O-site N (next to 1 Mg and 3 Zn) in ordered Mg₀.₅Zn₀.₅O [P3m1, no. 156] (N doping level: 8.33%) was studied in revTPSS, where its net spin moment of the cell equals 1 μB and its largest spin moment on one atom equals 0.465 μB. Cd-site In (next to 3 S and 1 Se) in HgCd₂S₂Se [P3m1, no. 156] (In doping level: 25%) was studied in DFT (PBE) (remark: doubtful), where its net spin moment of the cell equals 0.090 μB and its largest spin moment on one atom equals 0.022 μB. Within PBE+D3(BJ), Sc substituting for Mo in WMoS2Se2 [P3m1] (1 in 4) (remark: doubtful: the moment doesn't fit the electron count, so bands are partly filled on this k-mesh) is found to have a net spin moment of the cell of 2.064 μB and a largest spin moment on one atom of 0.393 μB. Ti-site Cd in α-TiCl₃ [R-3, no. 148] (Cd doping level: 12.5%) was studied in PBE+D3(BJ), where its net spin moment of the cell equals 6 μB and its largest spin moment on one atom equals 0.755 μB. Ta substituting for Zr (4-fold site) in Zr3GeO8 [I-42m] (1 in 6) was studied in DFT (PBE), where its net spin moment of the cell equals 1 μB and its largest spin moment on one atom equals 0.555 μB. Within DFT (PBE), N substituting for O (site 3 of 3) in Li3AsO4 [Pmn21] (1 in 16) is found to have a net spin moment of the cell of 0.999 μB and a largest spin moment on one atom of 0.547 μB. Within DFT (r2SCAN), a neutral B vacancy in cristobalite-type BAsO₄ (30-atom simulation cell) is found to have a net spin moment of the cell of 1 μB and a largest spin moment on one atom of 0.414 μB. A neutral In vacancy in InN (36-atom simulation cell) was studied in DFT (PBEsol), where its net spin moment of the cell equals 2.906 μB and its largest spin moment on one atom equals 0.524 μB. Within WC, Ba-site Y in ordered Ba₀.₅Sr₀.₅F₂ [R-3m, no. 166] (substituted fraction x = 1/4) (remark: doubtful) is found to have a net spin moment of the cell of 0.108 μB and a largest spin moment on one atom of 0.002 μB. Within DFT-LDA, O-site F in nitratine (NaNO₃) (F doping level: 8.33%) is found to have a net spin moment of the cell of 1 μB and a largest spin moment on one atom of 0.462 μB. Hf-site Nb in scheelite-type HfGeO₄ (substituted fraction x = 1/4) was studied in DFT (PBEsol), where its net spin moment of the cell equals 1 μB and its largest spin moment on one atom equals 0.716 μB. Within DFT (PBEsol), neutral interstitial C in SiC [Imm2, no. 44] (32-atom supercell at -3% (110) epitaxial strain) (remark: doubtful: the moment doesn't fit the electron count, so bands are partly filled on this k-mesh) is found to have a net spin moment of the cell of 1.468 μB and a largest spin moment on one atom of 0.238 μB. A neutral Pt vacancy in a sheet of PtS₂ (36-atom simulation cell) was studied in DFT (PBE), where its net spin moment of the cell equals 4 μB and its largest spin moment on one atom equals 0.338 μB. A neutral K vacancy (9-fold site) in K₄ZnAs₂ [R-3m, no. 166] (28-atom simulation cell) was studied in PBE+D3(BJ), where its net spin moment of the cell equals 0.998 μB and its largest spin moment on one atom equals 0.195 μB. Neutral interstitial Cu in LaYTa₂O₈ [C2, no. 5] (24-atom simulation cell) was studied in mBJ, where its net spin moment of the cell equals 1 μB and its largest spin moment on one atom equals 0.121 μB. Within DFT (PBE), neutral antisite Te on the Cd sublattice in a sheet of PbCdTe₂ (36-atom simulation cell) (remark: doubtful: the moment doesn't fit the electron count, so bands are partly filled on this k-mesh) is found to have a net spin moment of the cell of 0.993 μB and a largest spin moment on one atom of 0.107 μB.